Calculated properties

Within DFT-r2SCAN, the Ag2S3Si(10-1) surface (P2_1/c) (remark: perhaps lowered by a distortion) is found to have a surface energy of 0.30 J/m².
Within DFT-r2SCAN, MoO4Sr (P2_1/c) is found to have a hole mass (at 15° from the normal to the bc plane) of 7.0 m_e, a hole mass (along b) of 9.9 m_e and a hole mass (at 15° from c) of 21 m_e.
Within DFT-r2SCAN, Ba4C5Ni3 (C2/m) is found to have an elastic constant (C46) of -1.9 GPa.
Within r2SCAN+rVV10, the K(110)/SrF2(111) (fluorite structure) interface (remark: this method failed a lab check: a work of adhesion's change between two substrates) is found to have a work of separation of 0.200 J/m², a work of adhesion (at most twice the metal's surface energy) of 0.201 J/m² and a contact angle of 58.8 degrees.
Neutral interstitial lithium (Li_i) in O7V3 (Pmmn) (40-atom cell) was studied in rVV10, where its largest shift of a host atom equals 0.343 Å.
Within DFT-r2SCAN, AgAlCa2 (P4/mmm) is found to have a field gradient Vzz (Al) of 0.79 ×10²¹ V/m², a field gradient's asymmetry (Al) of 0.00, a quadrupole coupling size (Al) of 2.80 MHz and a highest NQR line (Al) of 0.839 MHz.
Within DFT-r2SCAN, CFe2La2Si2 (C2/m) is found to have a mean Bader charge (La) of 1.54 e, a mean Bader charge (Fe) of -0.05 e, a mean Bader charge (Si) of -0.79 e and a mean Bader charge (C) of -1.41 e.
La4O24ReW5 (P1) (no spin) was studied in DFT-HSE06, where its volume equals 15.4 Å³ per atom.
BiMg3Rh3 (R-3m) was studied in DFT-r2SCAN, where its bulk modulus equals 112 GPa.
Within r2SCAN with HSE06 band edges, carbon at the nitrogen position (C_N) in CaGeMg3N4 (Cm) (site 2a at 0.14 0 0.54) is found to have a unpaired electrons (charge 0) of 1 and a unpaired electrons (charge -1) of 0.00.
hexagonal Li2O2 was studied in DFT-r2SCAN, where its strongest Raman line equals 835 cm-1, its strongest Raman line percent of area equals 80, its strongest Raman line efficiency equals 1000 ×10⁻⁹ per cm per sr, its total Raman efficiency equals 1300 ×10⁻⁹ per cm per sr and its mean electronic permittivity equals 2.88.
Within PBEsol+DMFT at 600 K with a fixed double counting, Fe4HfMn (F-43m) is found to have a magnetic ions' share of the states at the poorer edge of the gap by DMFT, taken as 0 if there is no gap or a wide band sets it of 0.00 %.
Within the study of doping limits (r2SCAN, against HSE06's band edges), GaAlN2 (P3m1) is found to have a n-type doping limit below the conduction-band bottom of -0.45 eV, a p-type doping limit above the valence-band top of 0.31 eV and a higher doping limit of 0.31 eV.
Within DFT-r2SCAN, Ru5Si3 (Pbam) (at 300 K) (remark: metallic, and in good metals electrons carry most of the heat; the lattice part leaves out scattering by electrons, so may be too high) is found to have an electronic thermal conductivity by Wiedemann Franz at 300 K of 9.7 W/(m K), a lattice thermal conductivity (a) of 3.1 W/(m K), a lattice thermal conductivity (b) of 3.6 W/(m K) and a lattice thermal conductivity (c) of 4.5 W/(m K).
Within DFT-r2SCAN, Ti4Zn5 (I4/mmm) is found to have a states at the Fermi level of 0.40 per eV per atom.
La2Ni3Si2 (C2/m) was studied in DFT-r2SCAN, where its electrons per atom (filled shells, La 5d) equals 2.4, its band centre from the Fermi level (filled shells, La 5d) equals -2.08 eV, its electrons per atom (filled shells, La 4f) equals 0.2, its band centre from the Fermi level (filled shells, La 4f) equals -1.61 eV, its electrons per atom (filled shells, Ni 3d) equals 8.9 and its band centre from the Fermi level (filled shells, Ni 3d) equals -1.99 eV.